{"formula": "TiMn2Fe", "sg": "F-43m, No. 216", "xc": "r²SCAN", "Fermi-level DOS projected onto Ti 3d orbitals (per eV per Ti atom)": 0.15, "Fermi-level DOS projected onto Mn 3d orbitals (per eV per Mn atom)": 0.11, "Fermi-level DOS projected onto Fe 3d orbitals (per eV per Fe atom)": 0.069}
{"formula": "MoSeTe/MoSe2 van der Waals heterostructure", "xc": "HSE06 with r2SCAN's spin-orbit shift", "calculated band gap of MoSe2 [eV]": 1.795, "calculated band gap of MoSeTe [eV]": 1.592}
{"formula": "Sc2Cr4In3C3", "sg": "C2/c", "xc": "r²SCAN", "occupation n_3d per Sc atom": 1.8, "centroid of the occupied Sc 3d PDOS (EF = 0) [eV]": -2.57, "occupation n_3d per Cr atom": 5.0, "centroid of the occupied Cr 3d PDOS (EF = 0) [eV]": -2.31, "occupation n_5s per In atom": 1.1, "centroid of the occupied In 5s PDOS (EF = 0) [eV]": -5.91}
{"formula": "Ta2Nb5Pt", "sg": "I4/mmm", "xc": "r²SCAN", "Drude plasma frequency [eV]": 5.19, "r.m.s. Fermi speed [×10⁵ m/s]": 5.12, "figure of merit ρ0λ [×10⁻¹⁶ Ω m²]": 10.3, "lowest plasma frequency ωp [eV]": 4.29, "highest plasma frequency ωp in any direction [eV]": 5.58, "ρ0λ along the best axis [×10⁻¹⁶ Ω m²]": 8.69}
{"formula": "L12 Pt3Al", "case": "Ga-on-Al substitution, site fraction 1/8", "xc": "mBEEF", "DOS within ~0.4 eV of EF [states/eV per atom]": 0.552}
{"formula": "Ag2BeGeO4", "sg": "I-4, No. 82", "xc": "r²SCAN", "highest linear electro-optical (Pockels) coefficient [pm/V]": 5.28, "max. electro-optic FOM (n³r) [pm/V]": 48.5, "largest n³r divided by the dielectric constant along the field [pm/V]": 4.16}
{"formula": "PrNi2B2C", "sg": "I4/mmm, No. 139", "xc": "r²SCAN", "crystallographic density Dx [g/cm^3]": 7.08, "energy relative to competing phases [meV atom⁻¹]": -20, "density of states at the Fermi energy [per eV per atom]": 0.35}
{"formula": "Pb2Bi2Te2Se3", "sg": "P-3m1, No. 164", "xc": "r2SCAN+rVV10", "formation enthalpy [eV per atom]": -0.49}
{"formula": "Mg2CrSbO6", "sg": "P21/m, No. 11", "xc": "r2SCAN+U", "B0 [GPa]": 186}
{"formula": "LaAuZn2Ge", "sg": "Imm2, No. 44", "xc": "r²SCAN", "volume [Å^3/atom]": 19.9}
{"formula": "Ba2BiSbO6", "sg": "R-3, No. 148", "case": "Dy-on-Bi substitution, in the growth regime where the defect forms most readily", "xc": "r2SCAN with HSE06 band edges", "energy of formation for net charge 0 with the electron chemical potential at the VBM [eV]": 0.21, "energy of formation for net charge -1 with the electron chemical potential at the VBM [eV]": 3.56, "energy of formation for net charge -2 with the electron chemical potential at the VBM [eV]": 5.95}
{"formula": "BaNi2P2", "sg": "I4/mmm, No. 139", "xc": "r²SCAN", "volume [Å^3/atom]": 18.4}
{"formula": "amorphous Si48H29N23 at 2.464 g/cm³", "xc": "r2SCAN+rVV10", "remark": "a learned potential made the glass", "harmonic cV at 500 K [J/g·K]": 1.07, "harmonic cV at 600 K [J/g·K]": 1.15}
{"formula": "V2Mo2Cr", "sg": "Cmcm", "xc": "r²SCAN", "total magnetic moment per atom [μB/atom]": 0.05}
{"formula": "Y5Ir4In", "sg": "P4/mmm, No. 123", "case": "neutral missing Ir atom (13-fold site), pure-element reservoirs, 40-atom supercell", "xc": "r²SCAN", "formation energy [eV]": 1.58}
{"formula": "cubic Rb2O(110)/hexagonal CdSe(10-10) interface", "xc": "r2SCAN+rVV10 with HSE06 band edges", "valence band lineup (Rb2O measured from CdSe) [eV]": 0.701, "conduction band lineup (Rb2O measured from CdSe) [eV]": 1.99}
{"formula": "RbNiUS4", "sg": "P21/m", "xc": "r²SCAN", "formation enthalpy [eV per atom]": -1.24}
{"formula": "Y3GeN", "sg": "Cmcm, No. 63", "xc": "r²SCAN", "total magnetic moment per atom [μB/atom]": 0.00}
{"formula": "stillwellite-type SrBPO5", "case": "free carriers (electrons)", "xc": "r2SCAN + spin-orbit coupling", "600 K Seebeck coefficient when doped to 1e+18 carriers per cubic centimeter [uV/K]": -493, "600 K Seebeck coefficient when doped to 1e+19 carriers per cubic centimeter [uV/K]": -297, "600 K Seebeck coefficient when doped to 1e+20 carriers per cubic centimeter [uV/K]": -123}
{"formula": "KSr2USe5", "sg": "Immm", "xc": "r2SCAN+rVV10", "E_above_hull [meV atom⁻¹]": 115, "cohesive energy Ec [eV per atom]": 4.46, "crystallographic density Dx [g/cm^3]": 4.72, "formation energy with SOC [eV per atom]": -1.770}
{"formula": "AgHgBrF2", "sg": "P21/m, No. 11", "xc": "r2SCAN+rVV10", "dNN(Hg–F) [Å]": 2.20, "dNN(Ag–F) [Å]": 2.36, "dNN(Hg–Br) [Å]": 2.53}
{"formula": "ZnTi2Sn2O7", "sg": "C2/c, No. 15", "xc": "r2SCAN+rVV10", "modulus of rigidity (G) [GPa]": 17.4, "modulus of elasticity [GPa]": 44.4, "Poisson's ratio (μ)": 0.28, "crystallographic density Dx [g/cm^3]": 4.51, "inverse volume compressibility [GPa]": 30.3, "A^U": 1.3}
{"formula": "high-pressure orthorhombic FeP4", "xc": "r²SCAN", "specific heat capacity at constant volume cV (T = 298 K) [J/g·K]": 0.554}
{"formula": "LiLa2AuO2Se2", "sg": "P-4m2, No. 115", "case": "+2.4% (001) biaxial strain", "xc": "LDA", "elastic strain energy [meV atom⁻¹]": 8.474, "mean biaxial stress (tension positive) [GPa]": 3.084}
{"formula": "YSbSe3", "sg": "P21/m", "case": "Dy on Y's site, in the growth that favours it most", "xc": "r2SCAN+rVV10 with HSE06 band edges", "defect formation enthalpy with the Fermi energy at midgap [eV]": 0.07}
{"formula": "Nb4ReMo", "sg": "Cmmm", "case": "at 6 GPa", "xc": "PBEsol", "DOS within ~0.2 eV of EF [states/eV per atom]": 0.540}
{"formula": "Zr2TiAg (100)", "sg": "P4/mmm, No. 123", "case": "terminated by a half layer of TiAg, with 2 Zr beneath", "xc": "r²SCAN", "directionally averaged tensile surface stress [N/m]": 2.2}
{"formula": "Tl2SBr6", "sg": "Fm-3m, No. 225", "xc": "LDA", "volume [Å^3/atom]": 26.7}
{"formula": "NbTeSe2", "sg": "P2/m, No. 10", "xc": "r2SCAN+rVV10", "optical absorption per unit volume of a small spherical particle in water between 400 and 700 nm [μm²/μm³]": 26, "optical absorption per unit volume of a small spherical particle in water between 700 and 1350 nm [μm²/μm³]": 6.1}
{"formula": "Na2NpO3", "sg": "C2/m", "xc": "r²SCAN", "hole eff. mass (a direction) [mₑ]": 21}
{"formula": "Ni8GaB2", "sg": "C2/m, No. 12", "xc": "r²SCAN", "crystallographic density Dx [g/cm^3]": 8.49, "inverse volume compressibility [GPa]": 221}
{"formula": "MgZnSnO4", "sg": "Imma, No. 74", "case": "p-type carriers", "xc": "r2SCAN + spin-orbit coupling", "(PF/τ)_max (300 K) [×10¹⁰ W/(m K² s)]": 22, "(PF/τ)_max (600 K) [×10¹⁰ W/(m K² s)]": 44, "(PF/τ)_max (900 K) [×10¹⁰ W/(m K² s)]": 53}